First-principles data

With rMS-RPBEl, we obtain for TaMo2WN4 (Amm2) a unit cell volume of 165.2 Å³, a number of formula units Z of 2 and a volume per atom of 10.33 Å³.